| formula | space group | functional | result |
|---|---|---|---|
| cubic perovskite SrNbO3 | - | PBE | conventional cell volume 67.01 Å³; number of atoms in the cell 5; volume per atom 13.40 Å³ |
| As4 Ba1 Ir4 Na1 | Cmmm, orthorhombic | r2SCAN+rVV10 | conventional cell volume 410.6 Å³; number of formula units Z 2 |
| Mo15 W1 | Pm-3m, cubic | HISS+SOC | conventional cell volume (16 atoms) 246.0 Å³ |
| cubic aluminum nitride | F-43m, cubic | MS-B86bl | conventional cell volume (8 atoms) 84.91 Å³ |
| Ag1 As1 Sr1 | P6_3/mmc, hexagonal | PBE | conventional cell volume 152.9 Å³; number of formula units Z 2 |
| Ni7 Pt5 | P2, monoclinic | MEAM (force field) | conventional cell volume 153.0 Å³; number of atoms in the cell 12; volume per atom 12.75 Å³ |
| Li1 Sc1 | Pm-3m, cubic | PBEsol | conventional cell volume 41.07 Å³; number of atoms in the cell 2; volume per atom 20.54 Å³ |
| HgTe | I-4m2 | r²SCAN | conventional cell volume (Z = 2) 142.3 Å³ |
| As1 Ga1 Ge1 Se1 | P3m1, trigonal | rev-vdW-DF2 | conventional cell volume 98.28 Å³; number of formula units Z 1 |
| Cu2 O4 Ti1 | P-1, triclinic | r2SCAN+U+rVV10 | conventional cell volume (Z = 4) 293.4 Å³; volume per atom 10.48 Å³ |
| Ba1 Pt1 Tl1 | P4/nmm, tetragonal | r²SCAN | conventional cell volume 174.5 Å³; number of atoms in the cell 6 |
| aluminum niobate (AlNbO4) | C2/m, monoclinic | r²SCAN | conventional cell volume (48 atoms) 565.0 Å³ |